Calculated properties

Al$_2$In$_3$P$_5$ [I-4m2, No. 119] was studied in PBEsol, where its unit cell volume equals 464.8 Å³ and its number of formula units Z equals 2.
TiMoCu2 [P4mm] was studied in MACE-MPA-0 (machine-learned potential), where its unit cell volume equals 55.83 Å³, its number of formula units Z equals 1 and its volume per atom equals 13.96 Å³.
Within r2SCAN, Mn$_4$GeSe$_8$ [F-43m, No. 216] is found to have a unit cell volume (Z = 4) of 1168 Å³.
BiCaTe$_2$Br [C2/m, No. 12] was studied in PBEsol, where its unit cell volume (20 atoms) equals 700.5 Å³.